* rhombohedral Hf1 Mn1 O3 (R-3, rhombohedral), double counting: following, kelvin: 600: PBEsol+DMFT at 600 K magnetic-ion character at the poorer band edge in DMFT, set to 0 if gapless or if a wide band determines the gap 10 %, average long-lived magnetic moment of the Mn atoms from DMFT 4.9 μ_B
* rhombohedral Cu1 La2 O6 Rh1 (R-3, rhombohedral), double counting: following, kelvin: 600: PBEsol+DMFT at 600 K magnetic-ion character at the poorer band edge in DMFT, set to 0 if gapless or if a wide band determines the gap 0.0 %
* rhombohedral Co3 Ni3 S8 (R-3m, rhombohedral): PBEsol+DMFT at 600 K with a fixed double counting magnetic-ion character at the poorer band edge in DMFT, set to 0 if gapless or if a wide band determines the gap 0.0 %
* triclinic Ba1 Fe1 O8 S2 (P-1, triclinic), double counting: following, kelvin: 600: PBEsol+DMFT at 600 K magnetic-ion character at the poorer band edge in DMFT, set to 0 if gapless or if a wide band determines the gap 90 %
* tetragonal Ac2 Ni1 O6 Tc1 (P4/mmm, tetragonal), double counting: following, kelvin: 600: PBEsol+DMFT at 600 K with no U on the anions magnetic-ion character at the poorer band edge in DMFT, set to 0 if gapless or if a wide band determines the gap 0.0 %
* cubic Cu6 O8 Y1 (Fm-3m, cubic), double counting: following, kelvin: 600: PBEsol+DMFT at 600 K magnetic-ion character at the poorer band edge in DMFT, set to 0 if gapless or if a wide band determines the gap 0.0 %
* Ti3V3Sn2 (R32), double counting: fixed, kelvin: 600: PBEsol+DMFT at 600 K with a fixed double counting magnetic-ion character at the poorer band edge in DMFT, set to 0 if gapless or if a wide band determines the gap 0.0 %
* MnTi2GeO6 (R3): PBEsol+DMFT at 600 K magnetic-ion character at the poorer band edge in DMFT, set to 0 if gapless or if a wide band determines the gap 0.0 %, average long-lived magnetic moment of the Mn atoms from DMFT 4.8 μ_B
* Na2RhO3 (C2/m), double counting: following, kelvin: 600: PBEsol+DMFT at 600 K magnetic-ion character at the poorer band edge in DMFT, set to 0 if gapless or if a wide band determines the gap 0.0 %
* orthorhombic Fe4 Ge2 Y1 (Pnnm, orthorhombic), double counting: fixed, kelvin: 600: PBEsol+DMFT at 600 K with a fixed double counting magnetic-ion character at the poorer band edge in DMFT, set to 0 if gapless or if a wide band determines the gap 0.0 %, average long-lived magnetic moment of the Fe atoms from DMFT 1.5 μ_B
* 2H-barium cobaltate (P63/mmc, hexagonal), u: 10.5, double counting: following, kelvin: 600: PBEsol+DMFT at 600 K with U = 10.5 eV magnetic-ion character at the poorer band edge in DMFT, set to 0 if gapless or if a wide band determines the gap 0.0 %
* monoclinic Co1 Ni5 Pt1 (Cm, monoclinic), double counting: fixed, kelvin: 600: PBEsol+DMFT at 600 K with a fixed double counting magnetic-ion character at the poorer band edge in DMFT, set to 0 if gapless or if a wide band determines the gap 0.0 %